First-principles data

* Mn2GaCrS4 (P-3m1): r2SCAN volume of the unit cell (Z = 1) 159.6 Å³
* Rb2Ni3HfF12 (R-3m, No. 166): PBE+U cell volume V (hexagonal axes, 54 atoms) 900.2 Å³, volume per atom 16.67 Å³